DFT results

Compound & Symmetry & Functional & Energy above hull [meV/atom] & Cohesive energy [eV/atom] & States at Fermi level [per eV per atom] & Unenhanced Sommerfeld coefficient [mJ/(mol K²)] & Density [g/cm³] & Formation energy with spin-orbit coupling [eV/atom] \\
\hline
TlNiS & #14 & r2SCAN+rVV10 & 52 & 3.80 & 0.05 & 0.36 & 7.95 & -0.316 \\